C20H14I2N4O2 [P-1]; r²SCAN+rVV10; average net Bader charge per C atom 0.24 e; average net Bader charge per O atom -1.25 e; average net Bader charge per N atom -1.31 e; average net Bader charge per I atom 0.50 e
Ba2Ge4In3Mg [P-4m2]; r2SCAN; average net Bader charge per Ba atom 1.28 e; average net Bader charge per Mg atom 1.45 e; average net Bader charge per In atom 0.13 e; average net Bader charge per Ge atom -1.10 e
CaYZn2 [P4/mmm]; r2SCAN; average net Bader charge per Ca atom 1.30 e; average net Bader charge per Y atom 1.47 e; average net Bader charge per Zn atom -1.38 e
Ag3Dy2RbTe5 [Cmcm]; r²SCAN+rVV10; average net Bader charge per Rb atom 0.80 e; average net Bader charge per Ag atom 0.10 e; average net Bader charge per Dy atom 1.78 e; average net Bader charge per Te atom -0.93 e
Ba6Bi6O17 [Immm]; r2SCAN; average net Bader charge per Ba atom 1.60 e; average net Bader charge per Bi atom 2.08 e; average net Bader charge per O atom -1.30 e
AlHf3 [P63/mmc]; r2SCAN; average net Bader charge per Hf atom 0.28 e; average net Bader charge per Al atom -0.83 e
Au5GaIn2 [P1]; r2SCAN; average net Bader charge per Au atom -0.46 e; average net Bader charge per In atom 0.82 e; average net Bader charge per Ga atom 0.65 e
BaMnRhAs2 [I-4m2]; r2SCAN; average net Bader charge per Ba atom 1.32 e; average net Bader charge per Mn atom 0.82 e; average net Bader charge per Rh atom -0.42 e; average net Bader charge per As atom -0.86 e
BiNiO6Te [P-31c]; r²SCAN+U; average net Bader charge per Bi atom 2.18 e; average net Bader charge per Ni atom 1.44 e; average net Bader charge per Te atom 3.40 e; average net Bader charge per O atom -1.17 e
NbCrFe [Imma]; r2SCAN; average net Bader charge per Nb atom 0.78 e; average net Bader charge per Cr atom -0.15 e; average net Bader charge per Fe atom -0.63 e
Ac2CaNTl [P4/mmm]; r²SCAN+rVV10; average net Bader charge per Ca atom 1.30 e; average net Bader charge per Ac atom 1.49 e; average net Bader charge per Tl atom -2.27 e; average net Bader charge per N atom -2.00 e
GeTe5Y5 [C2/m]; r²SCAN+rVV10; average net Bader charge per Y atom 1.77 e; average net Bader charge per Ge atom -2.13 e; average net Bader charge per Te atom -1.34 e
PbNi(SeO3)2 [Cmc21]; r²SCAN+U; average net Bader charge per Pb atom 1.49 e; average net Bader charge per Ni atom 1.39 e; average net Bader charge per Se atom 2.05 e; average net Bader charge per O atom -1.16 e
Bi3Ca5 [P63/mcm]; r²SCAN+rVV10; average net Bader charge per Ca atom 1.30 e; average net Bader charge per Bi atom -2.12 e
Ba3F9Fe [Pnma]; r²SCAN+U; average net Bader charge per Ba atom 1.74 e; average net Bader charge per Fe atom 2.12 e; average net Bader charge per F atom -0.81 e
Ag2BaBi2O6 [C2/m]; r2SCAN; average net Bader charge per Ag atom 0.53 e; average net Bader charge per Ba atom 1.61 e; average net Bader charge per Bi atom 2.14 e; average net Bader charge per O atom -1.16 e
AgAlAs2K2 [Ibam]; r²SCAN+rVV10; average net Bader charge per K atom 0.74 e; average net Bader charge per Ag atom 0.02 e; average net Bader charge per Al atom 1.99 e; average net Bader charge per As atom -1.75 e
Au6BiGe2 [C2/m]; r2SCAN; average net Bader charge per Au atom -0.32 e; average net Bader charge per Ge atom 0.60 e; average net Bader charge per Bi atom 0.72 e
Ir5Sc4Ta [P4/mmm]; r2SCAN; average net Bader charge per Sc atom 1.63 e; average net Bader charge per Ta atom 1.59 e; average net Bader charge per Ir atom -1.62 e
Np3O12PaRb2 [P-1]; r²SCAN+U; average net Bader charge per Rb atom 0.92 e; average net Bader charge per Pa atom 2.99 e; average net Bader charge per Np atom 2.83 e; average net Bader charge per O atom -1.11 e
S2Se3TeY6 [C2/m]; r2SCAN; average net Bader charge per Y atom 1.68 e; average net Bader charge per Te atom -1.53 e; average net Bader charge per Se atom -1.60 e; average net Bader charge per S atom -1.86 e
AuMnPtZn [P4mm]; r2SCAN; average net Bader charge per Mn atom 0.94 e; average net Bader charge per Pt atom -0.88 e; average net Bader charge per Au atom -0.65 e; average net Bader charge per Zn atom 0.59 e
sodium thioantimonate(III) (Na3SbS3) [P213]; r2SCAN; average net Bader charge per Na atom 0.86 e; average net Bader charge per Sb atom 1.11 e; average net Bader charge per S atom -1.23 e
Y2Cu2O5 [Pna21]; r2SCAN; average net Bader charge per Y atom 2.24 e; average net Bader charge per Cu atom 1.10 e; average net Bader charge per O atom -1.34 e
B5Pd14Y2 [I41/amd]; r2SCAN; average net Bader charge per Y atom 1.82 e; average net Bader charge per Pd atom -0.29 e; average net Bader charge per B atom 0.08 e
C13H11ClN2O2 [P-1]; r²SCAN+rVV10; average net Bader charge per C atom 0.09 e; average net Bader charge per H atom 0.15 e; average net Bader charge per O atom -0.50 e; average net Bader charge per N atom -0.51 e; average net Bader charge per Cl atom -0.78 e
AlPt2Sc2 [C2/c]; r2SCAN; average net Bader charge per Sc atom 1.64 e; average net Bader charge per Pt atom -2.29 e; average net Bader charge per Al atom 1.31 e
Sb5WZr10 [I422]; r2SCAN; average net Bader charge per Zr atom 1.02 e; average net Bader charge per W atom -1.79 e; average net Bader charge per Sb atom -1.69 e
Y2MgPt3Ge4 [P-4m2]; r2SCAN; average net Bader charge per Y atom 1.79 e; average net Bader charge per Mg atom 1.60 e; average net Bader charge per Pt atom -1.46 e; average net Bader charge per Ge atom -0.20 e
NaPdSe3U [Cmcm]; r2SCAN; average net Bader charge per Na atom 0.88 e; average net Bader charge per Pd atom -0.16 e; average net Bader charge per U atom 1.93 e; average net Bader charge per Se atom -0.88 e
Sc4HfAl5 [P4/mmm]; r2SCAN; average net Bader charge per Sc atom 1.24 e; average net Bader charge per Hf atom 0.65 e; average net Bader charge per Al atom -1.12 e
CuNiS2 [P-4m2]; r2SCAN; average net Bader charge per Cu atom 0.63 e; average net Bader charge per Ni atom 0.70 e; average net Bader charge per S atom -0.67 e